## monoclinic Sr3Ag2PdZn3Ga3 (Cm, No. 8)
DFT-r2SCAN results
remark: doubtful
excess enthalpy over a mechanical mixture of R3m SrPdZnGa and R3m SrAgZnGa: 7.023 meV per atom